DFT results

Cu2HgGeTeSe3 in Cm | r2SCAN+rVV10 | root-mean-square displacement of Cu along one axis at 0 K: 0.054 Å | root-mean-square displacement of Hg along one axis at 0 K: 0.045 Å | root-mean-square displacement of Ge along one axis at 0 K: 0.042 Å | root-mean-square displacement of Te along one axis at 0 K: 0.040 Å | root-mean-square displacement of Se along one axis at 0 K: 0.044 Å
Mn₂CoGe in Imm2 | r²SCAN | root-mean-square displacement of Mn along one axis at 0 K: 0.043 Å | root-mean-square displacement of Co along one axis at 0 K: 0.044 Å | root-mean-square displacement of Ge along one axis at 0 K: 0.041 Å
Sr₂Pt₃O₉ in I23 | r²SCAN | root-mean-square displacement of Sr along one axis at 0 K: 0.044 Å | root-mean-square displacement of Pt along one axis at 0 K: 0.026 Å | root-mean-square displacement of O along one axis at 0 K: 0.053 Å
ordered BaSe₀.₂S₀.₈ in Immm | r2SCAN+rVV10 | root-mean-square displacement of Ba along one axis at 0 K: 0.039 Å | root-mean-square displacement of Se along one axis at 0 K: 0.045 Å | root-mean-square displacement of S along one axis at 0 K: 0.057 Å
CdSiN₂ in Pna2₁ | r²SCAN | root-mean-square displacement of Cd along one axis at 0 K: 0.036 Å | root-mean-square displacement of Si along one axis at 0 K: 0.039 Å | root-mean-square displacement of N along one axis at 0 K: 0.050 Å
Bi₃SbTe₆ in R3̄m | r2SCAN+rVV10 | root-mean-square displacement of Bi along one axis at 0 K: 0.039 Å | root-mean-square displacement of Sb along one axis at 0 K: 0.045 Å | root-mean-square displacement of Te along one axis at 0 K: 0.042 Å
K₆MgBr₈ in Fm3̄m | r2SCAN+rVV10 | root-mean-square displacement of K along one axis at 0 K: 0.067 Å | root-mean-square displacement of Mg along one axis at 0 K: 0.066 Å | root-mean-square displacement of Br along one axis at 0 K: 0.055 Å
BiGa2Se4 in P4/nnc | r2SCAN+rVV10 | root-mean-square displacement of Bi along one axis at 0 K: 0.037 Å | root-mean-square displacement of Ga along one axis at 0 K: 0.045 Å | root-mean-square displacement of Se along one axis at 0 K: 0.045 Å
CaGaF₅ in C2/c | r²SCAN | root-mean-square displacement of Ca along one axis at 0 K: 0.047 Å | root-mean-square displacement of Ga along one axis at 0 K: 0.037 Å | root-mean-square displacement of F along one axis at 0 K: 0.069 Å
rhombohedral AlF₃ | r²SCAN | root-mean-square displacement of Al along one axis at 0 K: 0.042 Å | root-mean-square displacement of F along one axis at 0 K: 0.057 Å
L12 ScAl₃ | r²SCAN | root-mean-square displacement of Sc along one axis at 0 K: 0.041 Å | root-mean-square displacement of Al along one axis at 0 K: 0.052 Å
K5AuO2I2 in Pbam | r2SCAN+rVV10 | root-mean-square displacement of K along one axis at 0 K: 0.063 Å | root-mean-square displacement of Au along one axis at 0 K: 0.036 Å | root-mean-square displacement of O along one axis at 0 K: 0.066 Å | root-mean-square displacement of I along one axis at 0 K: 0.047 Å
Bi4Ta2O11 in P-1 | r²SCAN | root-mean-square displacement of Bi along one axis at 0 K: 0.033 Å | root-mean-square displacement of Ta along one axis at 0 K: 0.028 Å | root-mean-square displacement of O along one axis at 0 K: 0.061 Å
Ca₃ZnCoO₆ in C2/c | r2SCAN+U | root-mean-square displacement of Ca along one axis at 0 K: 0.046 Å | root-mean-square displacement of Zn along one axis at 0 K: 0.043 Å | root-mean-square displacement of Co along one axis at 0 K: 0.033 Å | root-mean-square displacement of O along one axis at 0 K: 0.056 Å
half-Heusler TaFeSb | r²SCAN | root-mean-square displacement of Ta along one axis at 0 K: 0.027 Å | root-mean-square displacement of Fe along one axis at 0 K: 0.035 Å | root-mean-square displacement of Sb along one axis at 0 K: 0.030 Å
(H₃O)Nd(SO₄)₂ in P2₁/c | r2SCAN+rVV10 | root-mean-square displacement of Nd along one axis at 0 K: 0.033 Å | root-mean-square displacement of H along one axis at 0 K: 0.153 Å | root-mean-square displacement of S along one axis at 0 K: 0.042 Å | root-mean-square displacement of O along one axis at 0 K: 0.064 Å